First-principles data

Cu5 Ge2 Mn1 in Amm2 was studied in r2SCAN meta-GGA (remark: not the ground state), where its unit-cell volume (16 atoms) equals 204.9 Å³.
Within r2SCAN meta-GGA, Al1 As4 Ga1 In2 in Pmm2 is found to have a cell volume of 204.1 Å³ and a number of formula units Z of 1.
Within r2SCAN+rVV10, Ruddlesden-Popper Sr3Fe2O6 (remark: not the ground state) is found to have a cell volume of 299.0 Å³, a number of atoms in the cell of 22 and a volume per atom of 13.59 Å³.
Within BEEF-vdW, InB4N4P in R3m is found to have a unit cell volume (hexagonal axes) of 266.7 Å³ and a number of formula units Z of 3.
Within TM, Cr1 Ga2 Ti2 in P4/mbm is found to have a conventional cell volume (10 atoms) of 151.9 Å³ and a volume per atom of 15.19 Å³.
Within HSE06 hybrid DFT, CaMgGe in Pnma is found to have a volume of the conventional unit cell of 279.6 Å³, a number of formula units Z of 4 and a volume per atom of 23.30 Å³.
Au5 Cu3 In1 in Cm was studied in PET-MAD-S 1.6 (machine-learned potential), where its unit cell volume (18 atoms) equals 289.8 Å³.
Within rev-vdW-DF2, Tl2SrXeSe2 in R-3m is found to have a cell volume (hexagonal axes, Z = 3) of 692.1 Å³ and a volume per atom of 38.45 Å³.
ordered Ni2Ga0.5Al0.5 in C2/m was studied in r2SCAN meta-GGA, where its volume of the conventional unit cell (12 atoms) equals 136.1 Å³.
BaRa2In3Si3H3 in R3 was studied in PET-MAD-S 1.6 (machine-learned potential), where its unit-cell volume (hexagonal axes) equals 895.9 Å³ and its number of formula units Z equals 3.
Mn5CoNi in R3m was studied in MEAM (force field), where its cell volume (hexagonal axes) equals 252.6 Å³ and its number of formula units Z equals 3.
Mg11 Pd4 Pt9 in Cmmm was studied in r2SCAN meta-GGA, where its unit cell volume equals 748.8 Å³ and its number of formula units Z equals 2.
Br8 Pb2 Pu1 Tl1 in P2/m was studied in r2SCAN+U, where its conventional cell volume (Z = 1) equals 457.6 Å³ and its volume per atom equals 38.13 Å³.
TiMo3CN in Imm2 was studied in SevenNet-0 (machine-learned potential), where its unit cell volume (12 atoms) equals 150.8 Å³.
LaCoO3 (lanthanum cobalt oxide) in Imma was studied in r2SCAN meta-GGA, where its volume of the unit cell equals 227.6 Å³ and its number of atoms in the cell equals 20.
Within MACE-MPA-0+D3(BJ) (machine-learned potential), TiSiO4 in I-4 is found to have a volume of the conventional unit cell (Z = 2) of 213.9 Å³ and a volume per atom of 17.82 Å³.
Within SevenNet-0 (machine-learned potential), Al4 Ni2 Rh1 Ru1 in R-3m is found to have a volume of the conventional unit cell (hexagonal axes) of 308.5 Å³, a number of atoms in the cell of 24 and a volume per atom of 12.86 Å³.
Hg3 Te5 Zn2 in C2 was studied in Stillinger-Weber (force field), where its conventional cell volume equals 629.2 Å³ and its number of formula units Z equals 2.
HfTi2Li3 in P4/mmm was studied in HSE06 hybrid DFT, where its unit cell volume (Z = 1) equals 104.1 Å³ and its volume per atom equals 17.36 Å³.
Li2 Na2 Se1 Te1 in P4mm was studied in HSE06 hybrid DFT, where its unit cell volume (6 atoms) equals 134.3 Å³.
Within rev-vdW-DF2, HfTe2 (hafnium(IV) telluride) in P-3m1 is found to have a volume of the conventional unit cell (Z = 1) of 92.04 Å³.
Mo12 O47 Se1 Ti1 Zr5 in Cm was studied in r2SCAN+rVV10, where its volume of the conventional unit cell (Z = 2) equals 2050 Å³.
Cl1 Cu4 Na1 O9 P2 in P21/c was studied in r2SCAN+U, where its unit cell volume (Z = 4) equals 840.5 Å³.
Within DFT (PBEsol), Co1 Ni2 Pt2 in R3m is found to have a volume of the conventional unit cell (hexagonal axes, Z = 3) of 189.6 Å³.